Calculated properties

Pd6Si2B (#189) by DFT (r2SCAN) → mean atoms-in-molecules (AIM) charge on Pd -0.25 e, mean atoms-in-molecules (AIM) charge on Si 0.69 e, mean atoms-in-molecules (AIM) charge on B 0.10 e
Na6Ni3MnSb2O12 (P2) by r²SCAN+U → mean atoms-in-molecules (AIM) charge on Na 0.87 e, mean atoms-in-molecules (AIM) charge on Ni 1.28 e, mean atoms-in-molecules (AIM) charge on Mn 1.49 e, mean atoms-in-molecules (AIM) charge on Sb 2.96 e, mean atoms-in-molecules (AIM) charge on O -1.37 e
ordered K2Se0.8S0.2 (#87) by r²SCAN+rVV10 → mean atoms-in-molecules (AIM) charge on K 0.77 e, mean atoms-in-molecules (AIM) charge on Se -1.54 e, mean atoms-in-molecules (AIM) charge on S -1.56 e
Rh-Au-Zn compound Rh3AuZn4 (#47) by DFT (r2SCAN) → mean atoms-in-molecules (AIM) charge on Rh -0.48 e, mean atoms-in-molecules (AIM) charge on Au -0.57 e, mean atoms-in-molecules (AIM) charge on Zn 0.50 e
potassium neptunium titanium oxide K3NpTi2O8 (#164) by r²SCAN+U → mean atoms-in-molecules (AIM) charge on K 0.86 e, mean atoms-in-molecules (AIM) charge on Np 2.76 e, mean atoms-in-molecules (AIM) charge on Ti 2.22 e, mean atoms-in-molecules (AIM) charge on O -1.22 e
cesium lithium tin chloride CsLiSnCl4 (#11) by r²SCAN+rVV10 → mean atoms-in-molecules (AIM) charge on Cs 0.88 e, mean atoms-in-molecules (AIM) charge on Li 0.89 e, mean atoms-in-molecules (AIM) charge on Sn 1.30 e, mean atoms-in-molecules (AIM) charge on Cl -0.77 e
sodium indium bromide Na3InBr4 (#13) by r²SCAN+rVV10 → mean atoms-in-molecules (AIM) charge on Na 0.88 e, mean atoms-in-molecules (AIM) charge on In 0.71 e, mean atoms-in-molecules (AIM) charge on Br -0.83 e
FeRuRhGa (F-43m) by DFT (r2SCAN) → mean atoms-in-molecules (AIM) charge on Fe 0.69 e, mean atoms-in-molecules (AIM) charge on Ru -0.52 e, mean atoms-in-molecules (AIM) charge on Rh -0.68 e, mean atoms-in-molecules (AIM) charge on Ga 0.51 e